First-principles data

formula, space group, system, functional, result
ScAg5, C2/m, spin-orbit: if heavy, r2SCAN, Allen–Dynes logarithmic average frequency 11.6 meV; r2SCAN λ⟨ω²⟩ with spin-orbit correction where applied 59 meV²
Nb4MoGaAl2, I4/mcm, -, PBEsol, Allen–Dynes logarithmic average frequency 16.0 meV; λL (clean limit) 94 nm; superconducting coherence length in the clean limit 28 nm; superconducting gap variation over the Fermi surface 50 %; twice the first moment of the Eliashberg function α²F(ω) 289 meV²